Computed values

| Crystal | Symmetry | Case | Theory | Result |
|---|---|---|---|---|
| cubic intermetallic Ti6ZnGa | Pm-3, no. 200 | - | DFT-HSE06 | average volume per atom 16.1 A^3/atom |
| rhombohedral Ba3UVS6 (barium uranium vanadium sulfide) | R-3c, no. 167 | at a temperature of 600 K | r²SCAN+rVV10 | κ_L 1.0 W/m-K; isotopically pure lattice thermal conductivity 1.0 W/m-K; lattice thermal conductivity at a crystallite size of 100 nm 0.82 W/m-K; lattice thermal diffusivity 0.64 mm²/s; constant-volume heat capacity 1.59 MJ/(m³ K); mode-heat-capacity-weighted average anharmonic linewidth as a percentage of frequency 4.9 |
| Fm-3m VN(100) on Fm-3m ZrO2(110) | - | - | r²SCAN+rVV10 | minimum interfacial distance 1.86 Å; interfacial dipole energy 0.98 eV |
| rhombohedral InSnI3 (indium tin iodide) | R-3, no. 148 | - | MACE-MPA-0 (machine-learned potential) | bulk modulus K 10 GPa |